Simulation summary

Ca7Cu17O24 (space group Pmm2); r²SCAN+U; unit cell volume (48 atoms) 563.5 Å³
CoNiPt (space group Cmcm); r²SCAN; unit cell volume 149.8 Å³; number of atoms in the cell 12
FeLaO5Sn (space group P212121); r²SCAN+U+rVV10; unit cell volume 417.3 Å³; number of atoms in the cell 32; volume per atom 13.04 Å³
CuSiTh (space group P63/mmc); r²SCAN; unit cell volume (Z = 2) 121.5 Å³
NbS8Sn3 (space group P-3m1); rVV10; unit cell volume 278.4 Å³; number of atoms in the cell 12
Cr2GaO8Rb (space group C2/m); r²SCAN; unit cell volume 373.7 Å³; number of atoms in the cell 24
IrRu (space group P-6m2); rSCAN; unit cell volume (Z = 1) 27.67 Å³; volume per atom 13.84 Å³
AsLaPt (space group I41md); BEEF-vdW; unit cell volume (Z = 4) 279.6 Å³
Hg3Mg3S4Se2 (space group P4mm); r²SCAN; unit cell volume 246.1 Å³; number of atoms in the cell 12
CuMgSi (space group P4/nmm); r²SCAN; unit cell volume (Z = 2) 94.02 Å³; volume per atom 15.67 Å³
Ra3In2O5F2 (space group I4/mmm); r²SCAN; unit cell volume 419.8 Å³; number of formula units Z 2; volume per atom 17.49 Å³
GeOs4Si5 (space group P21212); r²SCAN; unit cell volume 570.0 Å³; number of formula units Z 4; volume per atom 14.25 Å³
Ba2CuSi2O7 (space group P-421m); MACE-MPA-0 (machine-learned potential); unit cell volume 380.3 Å³; number of atoms in the cell 24
CsCl-type CsAu (space group Pm-3m); r²SCAN; unit cell volume 78.38 Å³; number of atoms in the cell 2; volume per atom 39.19 Å³
Ag4Bi3Cd4Sb (space group I4mm); HSE; unit cell volume 582.6 Å³; number of atoms in the cell 24
In2Ir2O7 (space group Fd-3m); r²SCAN-L; unit cell volume 1024 Å³; number of formula units Z 8